DFT results

Within GGA-PBEsol, Sc4AsSbBi2 (space group P2/m) is found to have an average DOS within approximately ±0.2 eV of the Fermi level of 0.215 states/eV per atom, a G_VRH of 37.34 GPa, a Hill-averaged Young's modulus of 95.64 GPa, a ν (Hill average) of 0.281, a longitudinal sound velocity v_l (polycrystalline) of 4.227 km s⁻¹ and a polycrystalline transverse sound velocity of 2.334 km s⁻¹.